Computed values

Within PET-MAD-S 1.6 (machine-learned potential), Li2AuAlN2 (Pmn21) is found to have a conventional cell volume (12 atoms) of 141.3 Å³ and a volume per atom of 11.77 Å³.